* Ti4Cu2O (space group Fd-3m): DFT (r2SCAN) mean force-constant self-term for Ti 170 N/m, mean force-constant self-term for Cu 126 N/m, mean force-constant self-term for O 176 N/m
* ordered TlBr0.5Cl0.5 (space group P4/mmm): r2SCAN+rVV10 energy above the hull (EAH) 45 meV per atom, atomization energy per atom 2.91 eV atom⁻¹, density ρ 6.36 g/cm³, ΔHf (incl. SOC) -0.953 eV atom⁻¹
* Ba2PdZnAl6 (space group R-3m): DFT (r2SCAN) reflectivity at 450 nm 58 %, reflectivity at 550 nm 59 %, reflectivity at 633 nm 54 %, reflectivity at 650 nm 53 %
* Bi1 Pd3 Sb2 (space group Cmcm): DFT (r2SCAN) N_4d(EF) of Pd in states/(eV·Pd atom) 0.24, N_6s(EF) of Bi in states/(eV·Bi atom) 0.061, N_6p(EF) of Bi in states/(eV·Bi atom) 0.50, N_5s(EF) of Sb in states/(eV·Sb atom) 0.079, N_5p(EF) of Sb in states/(eV·Sb atom) 0.47